With r2SCAN meta-GGA, we obtain for PdAu2Zn3 [P4/mmm] (remark: metallic, and in good metals electrons carry most of the heat) a Pugh's ratio B/G of 5.36, a longitudinal sound velocity of 3.72 km/s, a S-wave velocity VS of 1.44 km/s, a Debye sound velocity vD of 1.63 km/s, a Debye temperature (ΘD) of 196 K and a minimum lattice thermal conductivity κ_min of 0.60 W/(m K).
With r2SCAN meta-GGA, we obtain for Ba2Zn3F10 [C2/m] a frequency of the strongest IR mode of 205 cm^-1, an intensity of the strongest IR band of 413 km/mol, a total IR intensity of 3335 km/mol and a highest polar longitudinal optical phonon frequency of 505 cm^-1.
Calculations on CoPdCu [P4/nmm] with r2SCAN meta-GGA yield an EFG asymmetry parameter η at the Cu site of 0.00, a magnitude of the Cu quadrupole coupling constant of 2.58 MHz and a maximum copper nuclear quadrupole resonance (NQR) frequency of 1.29 MHz.
Calculations on holes in PbSbF7 [P-1] with r2SCAN + spin-orbit coupling (remark: The holes are so heavy that they may hop rather than move in bands, which the calculation assumes) yield a Seebeck coefficient S at T = 300 K and doping concentration 1e+18 cm⁻³ of 675 μV K⁻¹, a Seebeck coefficient S at T = 300 K and doping concentration 1e+19 cm⁻³ of 477 μV K⁻¹, a Seebeck coefficient S at T = 300 K and doping concentration 1e+20 cm⁻³ of 282 μV K⁻¹ and a Seebeck coefficient S at T = 300 K and doping concentration 1e+21 cm⁻³ of 106 μV K⁻¹.
Calculations on Sr6CuAg [P-31c] with r2SCAN meta-GGA yield a 3d orbital population per Cu atom (occupied states) of 9.9, a barycentre of the filled part of the Cu 3d band referenced to the Fermi energy of -3.09 eV, a 4d orbital population per Ag atom (occupied states) of 9.9 and a barycentre of the filled part of the Ag 4d band referenced to the Fermi energy of -5.30 eV.
Calculations on La2Ga4O9 [Pbam] with r2SCAN meta-GGA yield a ΔE(VB1–VB2) of 0.00 eV.
Calculations on La3Fe2O10 [C2/m] with r2SCAN+U yield a saturation magnetization of 0.42 T and an electron spin polarisation at εF of -100 %.
Calculations on Ir4Cu2B3 [Amm2] with r2SCAN meta-GGA yield a N(EF) of 0.28 per eV per atom.